Calculated properties

r²SCAN run on In5TaTi6 in Cmmm, no. 65 finished: energy above hull = 41 meV/atom, cohesive energy = 4.20 eV/atom, states at Fermi level = 0.52 per eV per atom, unenhanced Sommerfeld coefficient = 14.6 mJ/(mol K²), density = 7.59 g/cm³, formation energy with spin-orbit coupling = -0.199 eV/atom
r²SCAN+rVV10 run on GaRuSr2 in R3m, no. 160 finished: energy above hull = 59 meV/atom, cohesive energy = 3.60 eV/atom, states at Fermi level = 0.65 per eV per atom, unenhanced Sommerfeld coefficient = 6.08 mJ/(mol K²), density = 4.46 g/cm³
r²SCAN run on Bi2RhSc in P4/nmm, no. 129 finished: energy above hull = 136 meV/atom, cohesive energy = 3.97 eV/atom, states at Fermi level = 0.52 per eV per atom, unenhanced Sommerfeld coefficient = 4.88 mJ/(mol K²), density = 10.19 g/cm³, formation energy with spin-orbit coupling = -0.418 eV/atom
r²SCAN run on Hf3SnTi2 in Cmmm, no. 65 finished: energy above hull = 50 meV/atom, cohesive energy = 5.46 eV/atom, states at Fermi level = 0.54 per eV per atom, unenhanced Sommerfeld coefficient = 7.62 mJ/(mol K²), density = 10.13 g/cm³, formation energy with spin-orbit coupling = -0.176 eV/atom
r²SCAN run on Pd2PtZn5 in I4/mmm, no. 139 finished: energy above hull = 42 meV/atom, cohesive energy = 3.13 eV/atom, states at Fermi level = 0.27 per eV per atom, unenhanced Sommerfeld coefficient = 5.04 mJ/(mol K²), density = 10.86 g/cm³, formation energy with spin-orbit coupling = -0.467 eV/atom
r²SCAN run on Rh2Pt6In in P42/mnm finished: energy above hull = 39 meV/atom, cohesive energy = 5.43 eV/atom, states at Fermi level = 1.03 per eV per atom, unenhanced Sommerfeld coefficient = 21.78 mJ/(mol K²), density = 17.95 g/cm³, formation energy with spin-orbit coupling = -0.158 eV/atom
r²SCAN run on Ni4SnY in Cmmm, no. 65 finished: energy above hull = 19 meV/atom, cohesive energy = 4.69 eV/atom, states at Fermi level = 0.79 per eV per atom, unenhanced Sommerfeld coefficient = 11.16 mJ/(mol K²), density = 8.17 g/cm³, formation energy with spin-orbit coupling = -0.358 eV/atom
r²SCAN run on Ge4InRh2Y4 in C2/m, no. 12 finished: energy above hull = 0.0 meV/atom, cohesive energy = 5.09 eV/atom, states at Fermi level = 0.54 per eV per atom, unenhanced Sommerfeld coefficient = 14.1 mJ/(mol K²), density = 7.12 g/cm³
r²SCAN run on Y2Cu15Al2 in R-3m finished: energy above hull = 31 meV/atom, cohesive energy = 4.06 eV/atom, states at Fermi level = 0.49 per eV per atom, unenhanced Sommerfeld coefficient = 22.0 mJ/(mol K²), density = 7.56 g/cm³
r²SCAN run on InLa2Ru in Amm2, no. 38 finished: energy above hull = 69 meV/atom, cohesive energy = 4.57 eV/atom, states at Fermi level = 0.68 per eV per atom, unenhanced Sommerfeld coefficient = 6.40 mJ/(mol K²), density = 7.35 g/cm³
r²SCAN run on Al6CuNi5 in Cmmm, no. 65 finished: energy above hull = 6 meV/atom, cohesive energy = 4.67 eV/atom, states at Fermi level = 0.33 per eV per atom, unenhanced Sommerfeld coefficient = 9.4 mJ/(mol K²), density = 6.03 g/cm³
r²SCAN run on Al2Ga4Sn in P-1, no. 2 finished: energy above hull = 145 meV/atom, cohesive energy = 2.97 eV/atom, states at Fermi level = 0.37 per eV per atom, unenhanced Sommerfeld coefficient = 6.16 mJ/(mol K²), density = 5.68 g/cm³, formation energy with spin-orbit coupling = 0.147 eV/atom